Computed values

r2SCAN+rVV10 predicts that La₂GeSiSe [R3m, No. 160] has a unit-cell volume (hexagonal axes) of 374.8 Å³, a number of formula units Z of 3 and a volume per atom of 24.99 Å³.

r2SCAN predicts that Hf₄Mn₂In₅ [P2/m, No. 10] has a unit-cell volume of 226.7 Å³ and a number of atoms in the cell of 11.